Calculated properties

Within HSE06, a H atom occupying an O site in amorphous Si0.4N0.4O0.2 (remark: this method failed its lab check in oxides; a learned potential made the glass) is found to have a standard deviation of the (+1/0) trap level above E_V among sites of 0.36 eV, a standard deviation of the (0/-1) trap level above E_V among sites of 0.52 eV and a standard deviation of the (+1/-1) trap level above E_V among sites of 0.34 eV.